r²SCAN run on half-Heusler HfNiSi finished: unit cell volume (12 atoms) = 190.1 Å³
r²SCAN run on BaPtSn2 [Cmcm] finished: unit cell volume (16 atoms) = 441.0 Å³
PET-MAD-S 1.6 (machine-learned potential) run on Zn4Te2SSe [Cm] finished: unit cell volume = 395.7 Å³, number of formula units Z = 2, volume per atom = 24.73 Å³
PBEsol run on Au1 Cu4 Ga4 Ni1 [P4mm, tetragonal] finished: unit cell volume = 135.1 Å³, number of formula units Z = 1